Computed values

Cs2Zn3S4 (space group Ibam, #72) by r2SCAN+rVV10 => constant-volume heat capacity at 50 K 81.9 J/(mol K), constant-volume heat capacity at 100 K 144.0 J/(mol K), constant-volume heat capacity at 200 K 194.4 J/(mol K), constant-volume heat capacity at 298 K 209.7 J/(mol K), constant-volume heat capacity at 600 K 220.5 J/(mol K), constant-volume heat capacity at 1000 K 223.2 J/(mol K)
beta-AuSe by r2SCAN+rVV10 => constant-volume heat capacity at 50 K 22.2 J/(mol K), constant-volume heat capacity at 100 K 36.0 J/(mol K), constant-volume heat capacity at 200 K 45.4 J/(mol K), constant-volume heat capacity at 298 K 47.8 J/(mol K), constant-volume heat capacity at 600 K 49.4 J/(mol K), constant-volume heat capacity at 1000 K 49.6 J/(mol K)
C6H8BKN4 (space group Cmc21) by r2SCAN+rVV10 => constant-volume heat capacity at 50 K 50 J/(mol K), constant-volume heat capacity at 100 K 90 J/(mol K), constant-volume heat capacity at 200 K 136 J/(mol K), constant-volume heat capacity at 298 K 186 J/(mol K), constant-volume heat capacity at 600 K 316 J/(mol K), constant-volume heat capacity at 1000 K 396 J/(mol K)
Na2CN2 (space group C2/m, #12) by r2SCAN meta-GGA => constant-volume heat capacity at 50 K 14.5 J/(mol K), constant-volume heat capacity at 100 K 48.5 J/(mol K), constant-volume heat capacity at 200 K 79.5 J/(mol K), constant-volume heat capacity at 298 K 92.0 J/(mol K), constant-volume heat capacity at 600 K 108.5 J/(mol K), constant-volume heat capacity at 1000 K 116.5 J/(mol K)
Mg2ScNbO6 (space group R3) by r2SCAN meta-GGA => constant-volume heat capacity at 50 K 12 J/(mol K), constant-volume heat capacity at 100 K 57 J/(mol K), constant-volume heat capacity at 200 K 142 J/(mol K), constant-volume heat capacity at 298 K 186 J/(mol K), constant-volume heat capacity at 600 K 230 J/(mol K), constant-volume heat capacity at 1000 K 242 J/(mol K)
C4H11GaN2S2 (space group P2_1/c, #14) by r2SCAN+rVV10 => constant-volume heat capacity at 50 K 46 J/(mol K), constant-volume heat capacity at 100 K 86 J/(mol K), constant-volume heat capacity at 200 K 136 J/(mol K), constant-volume heat capacity at 298 K 178 J/(mol K), constant-volume heat capacity at 600 K 290 J/(mol K), constant-volume heat capacity at 1000 K 374 J/(mol K)
ZnTiN2 (space group Pna21) by r2SCAN meta-GGA => constant-volume heat capacity at 50 K 10.0 J/(mol K), constant-volume heat capacity at 100 K 28.8 J/(mol K), constant-volume heat capacity at 200 K 56.4 J/(mol K), constant-volume heat capacity at 298 K 73.2 J/(mol K), constant-volume heat capacity at 600 K 91.2 J/(mol K), constant-volume heat capacity at 1000 K 96.4 J/(mol K)
CaCu2Sn2 (space group C2/m, #12) by r2SCAN meta-GGA => constant-volume heat capacity at 50 K 49.0 J/(mol K), constant-volume heat capacity at 100 K 92.5 J/(mol K), constant-volume heat capacity at 200 K 115.0 J/(mol K), constant-volume heat capacity at 298 K 120.0 J/(mol K), constant-volume heat capacity at 600 K 123.5 J/(mol K), constant-volume heat capacity at 1000 K 124.5 J/(mol K)
CsTbS2 (space group R-3m, #166) by r2SCAN+rVV10 => constant-volume heat capacity at 50 K 37.2 J/(mol K), constant-volume heat capacity at 100 K 66.8 J/(mol K), constant-volume heat capacity at 200 K 88.4 J/(mol K), constant-volume heat capacity at 298 K 94.4 J/(mol K), constant-volume heat capacity at 600 K 98.4 J/(mol K), constant-volume heat capacity at 1000 K 99.2 J/(mol K)
Ba2Ag2SeSF2 (space group P4mm, #99) by r2SCAN meta-GGA => constant-volume heat capacity at 50 K 84.0 J/(mol K), constant-volume heat capacity at 100 K 143.2 J/(mol K), constant-volume heat capacity at 200 K 180.8 J/(mol K), constant-volume heat capacity at 298 K 190.4 J/(mol K), constant-volume heat capacity at 600 K 197.6 J/(mol K), constant-volume heat capacity at 1000 K 198.4 J/(mol K)
Ag2ReCl6 (space group R-3) by r2SCAN+rVV10 => constant-volume heat capacity at 50 K 89.1 J/(mol K), constant-volume heat capacity at 100 K 147.6 J/(mol K), constant-volume heat capacity at 200 K 196.2 J/(mol K), constant-volume heat capacity at 298 K 210.6 J/(mol K), constant-volume heat capacity at 600 K 220.5 J/(mol K), constant-volume heat capacity at 1000 K 223.2 J/(mol K)
Sr2Ti7O16 (space group R-3, #148) by r2SCAN meta-GGA => constant-volume heat capacity at 50 K 45 J/(mol K), constant-volume heat capacity at 100 K 160 J/(mol K), constant-volume heat capacity at 200 K 360 J/(mol K), constant-volume heat capacity at 298 K 468 J/(mol K), constant-volume heat capacity at 600 K 575 J/(mol K), constant-volume heat capacity at 1000 K 605 J/(mol K)
BiS2 (space group C2/m) by r2SCAN+rVV10 => constant-volume heat capacity at 50 K 26.7 J/(mol K), constant-volume heat capacity at 100 K 47.7 J/(mol K), constant-volume heat capacity at 200 K 64.5 J/(mol K), constant-volume heat capacity at 298 K 69.6 J/(mol K), constant-volume heat capacity at 600 K 73.5 J/(mol K), constant-volume heat capacity at 1000 K 74.4 J/(mol K)
Er2Rh3Si (space group R-3m, #166) by r2SCAN meta-GGA => constant-volume heat capacity at 50 K 53.4 J/(mol K), constant-volume heat capacity at 100 K 102.6 J/(mol K), constant-volume heat capacity at 200 K 133.2 J/(mol K), constant-volume heat capacity at 298 K 141.6 J/(mol K), constant-volume heat capacity at 600 K 147.6 J/(mol K), constant-volume heat capacity at 1000 K 148.8 J/(mol K)
BiSe2 (space group C2/m, #12) by r2SCAN+rVV10 => constant-volume heat capacity at 50 K 38.1 J/(mol K), constant-volume heat capacity at 100 K 59.1 J/(mol K), constant-volume heat capacity at 200 K 69.9 J/(mol K), constant-volume heat capacity at 298 K 72.6 J/(mol K), constant-volume heat capacity at 600 K 74.4 J/(mol K), constant-volume heat capacity at 1000 K 74.7 J/(mol K)
VMoF6 (space group R-3, #148) by r2SCAN+U => constant-volume heat capacity at 50 K 27.2 J/(mol K), constant-volume heat capacity at 100 K 75.2 J/(mol K), constant-volume heat capacity at 200 K 136.0 J/(mol K), constant-volume heat capacity at 298 K 164.0 J/(mol K), constant-volume heat capacity at 600 K 188.8 J/(mol K), constant-volume heat capacity at 1000 K 196.0 J/(mol K)
LaAuSb (space group P6_3/mmc, #194) by r2SCAN+rVV10 => constant-volume heat capacity at 50 K 40.8 J/(mol K), constant-volume heat capacity at 100 K 62.4 J/(mol K), constant-volume heat capacity at 200 K 71.4 J/(mol K), constant-volume heat capacity at 298 K 73.2 J/(mol K), constant-volume heat capacity at 600 K 74.4 J/(mol K), constant-volume heat capacity at 1000 K 74.7 J/(mol K)
Cd3Se2S (space group Cc) by r2SCAN+rVV10 => constant-volume heat capacity at 50 K 61.8 J/(mol K), constant-volume heat capacity at 100 K 104.4 J/(mol K), constant-volume heat capacity at 200 K 134.4 J/(mol K), constant-volume heat capacity at 298 K 142.2 J/(mol K), constant-volume heat capacity at 600 K 147.6 J/(mol K), constant-volume heat capacity at 1000 K 148.8 J/(mol K)
BaTb2S4 (space group Pnma) by r2SCAN+rVV10 => constant-volume heat capacity at 50 K 51.1 J/(mol K), constant-volume heat capacity at 100 K 107.1 J/(mol K), constant-volume heat capacity at 200 K 151.2 J/(mol K), constant-volume heat capacity at 298 K 163.1 J/(mol K), constant-volume heat capacity at 600 K 171.5 J/(mol K), constant-volume heat capacity at 1000 K 173.6 J/(mol K)
MgAl2Se4 (space group R-3m) by r2SCAN+rVV10 => constant-volume heat capacity at 50 K 46.2 J/(mol K), constant-volume heat capacity at 100 K 96.6 J/(mol K), constant-volume heat capacity at 200 K 142.8 J/(mol K), constant-volume heat capacity at 298 K 158.2 J/(mol K), constant-volume heat capacity at 600 K 170.1 J/(mol K), constant-volume heat capacity at 1000 K 172.9 J/(mol K)
pseudobrookite Sc2TiO5 by r2SCAN meta-GGA => constant-volume heat capacity at 50 K 12.0 J/(mol K), constant-volume heat capacity at 100 K 48.8 J/(mol K), constant-volume heat capacity at 200 K 113.6 J/(mol K), constant-volume heat capacity at 298 K 148.8 J/(mol K), constant-volume heat capacity at 600 K 184.0 J/(mol K), constant-volume heat capacity at 1000 K 193.6 J/(mol K)
K6CdO4 (space group P63mc) by r2SCAN meta-GGA => constant-volume heat capacity at 50 K 78 J/(mol K), constant-volume heat capacity at 100 K 166 J/(mol K), constant-volume heat capacity at 200 K 233 J/(mol K), constant-volume heat capacity at 298 K 254 J/(mol K), constant-volume heat capacity at 600 K 268 J/(mol K), constant-volume heat capacity at 1000 K 273 J/(mol K)
MgZnTe2 (space group Cm, #8) by r2SCAN+rVV10 => constant-volume heat capacity at 50 K 40.4 J/(mol K), constant-volume heat capacity at 100 K 69.2 J/(mol K), constant-volume heat capacity at 200 K 89.6 J/(mol K), constant-volume heat capacity at 298 K 94.8 J/(mol K), constant-volume heat capacity at 600 K 98.4 J/(mol K), constant-volume heat capacity at 1000 K 99.2 J/(mol K)
Ba2Bi2O5 (space group P21/c) by r2SCAN meta-GGA => constant-volume heat capacity at 50 K 69.3 J/(mol K), constant-volume heat capacity at 100 K 123.3 J/(mol K), constant-volume heat capacity at 200 K 175.5 J/(mol K), constant-volume heat capacity at 298 K 197.1 J/(mol K), constant-volume heat capacity at 600 K 216.9 J/(mol K), constant-volume heat capacity at 1000 K 221.4 J/(mol K)